When monoclinic In2Re3Se6 in C2/c is calculated with r2SCAN, the cell volume V is 2127 Å³ and the number of atoms in the cell is 88.

When rhombohedral CaIMgSb in R-3m is calculated with rVV10, the unit cell volume (hexagonal axes, 24 atoms) is 804.4 Å³.

When tetragonal CdSe2Sn in P4/mmm is calculated with PET-OMAD-S (machine-learned potential), the conventional cell volume is 96.53 Å³, the number of formula units Z is 1 and the volume per atom is 24.13 Å³.

We ran r²SCAN+rVV10 on K5Pd7Sc5Te19 in Pm and found that its unit-cell volume (Z = 2) is 2054 Å³.

We ran PBE+D3 on trigonal In2S6Zn3 in P3m1 and found that its volume of the unit cell (Z = 1) is 234.6 Å³ and its volume per atom is 21.33 Å³.

We ran PBE on rhombohedral AlCo3Fe4 in R-3m and found that its cell volume (hexagonal axes) is 277.0 Å³ and its number of atoms in the cell is 24.

We ran r2SCAN on monoclinic Ga7V6 in Cm and found that its volume of the conventional unit cell (Z = 4) is 757.1 Å³.

When cubic Mo3Pt in Pm-3m is calculated with PBE, the unit cell volume (4 atoms) is 62.95 Å³ and the volume per atom is 15.74 Å³.